BiSbTe3 (R3m) was studied in HSE06 + SOC, where its electron mass in the lightest direction equals 0.10 m_e, its electron mass in the heaviest direction equals 0.95 m_e, its electron density of states mass equals 0.34 m_e, its effective density of conduction states at 300 K equals 5e+18 per cm³, its hole mass equals 0.13 m_e and its hole mass in the lightest direction equals 0.10 m_e. Experimentally, BiSbTe3 (R-3m) has a hole mass of 0.14 m_e (single crystal, cyclotron mass, p-type metallic sample, Shubnikov-de Haas oscillations).